According to PET-MAD-S 1.6 (machine-learned potential), MgInF6 (space group Fm-3m) has a cell volume of 523.9 Å³, a number of formula units Z of 4 and a volume per atom of 16.37 Å³.
According to HSE06 hybrid DFT, K₂Li₂SSe (space group P4mm, tetragonal) has a cell volume of 138.0 Å³, a number of atoms in the cell of 6 and a volume per atom of 23.01 Å³.
At the r2SCAN meta-GGA level, ordered Si₀.₅Sn₀.₅ (space group Fm3̄m, cubic) shows a cell volume of 177.8 Å³, a number of atoms in the cell of 8 and a volume per atom of 22.23 Å³.
At the r2SCAN meta-GGA level, LaZn₁₀Al (space group I4₁/amd, tetragonal) shows a cell volume (48 atoms) of 759.8 Å³.
According to DFT-LDA, SnSeS (space group P2/m, monoclinic) has a cell volume (Z = 2) of 142.3 Å³ and a volume per atom of 23.71 Å³.
At the r2SCAN meta-GGA level, gold diantimonide (space group Pnnm, orthorhombic) shows a cell volume (Z = 2) of 159.2 Å³ and a volume per atom of 26.54 Å³.
At the MACE-MPA-0 (machine-learned potential) level, GaB₅As₆ (space group Pmm2, orthorhombic) shows a cell volume (12 atoms) of 180.7 Å³.
At the r2SCAN meta-GGA level, zinc-blende ZnO shows a cell volume (Z = 4) of 94.72 Å³.
At the rVV10 level, HfZr3Se8 (space group R-3m) shows a cell volume (hexagonal axes, 36 atoms) of 960.1 Å³ and a volume per atom of 26.67 Å³.
According to r2SCAN meta-GGA, VCu₂Ge (space group I4/mmm, tetragonal) has a cell volume (Z = 2) of 103.4 Å³.
At the PET-MAD-S 1.6+D3(BJ) (machine-learned potential) level, Na₂PbZnF₆ (space group Fm3̄m, cubic) shows a cell volume of 657.4 Å³ and a number of atoms in the cell of 40.
At the PET-OMat-S (machine-learned potential) level, LaNi₃Pb₂ (space group P6/mmm, hexagonal) shows a cell volume of 120.1 Å³ and a number of atoms in the cell of 6.